## SrRh2Cu4 [I4/mmm]
r²SCAN results
states at the Fermi level per eV per atom of its element (Sr 4d): 0.40
states at the Fermi level per eV per atom of its element (Rh 4d): 0.85
states at the Fermi level per eV per atom of its element (Cu 3d): 0.15

## LiAgRhF6 [P-31c]
r²SCAN results
states at the Fermi level per eV per atom of its element (Ag 4d): 0.88
states at the Fermi level per eV per atom of its element (Rh 4d): 1.48
states at the Fermi level per eV per atom of its element (F 2p): 0.16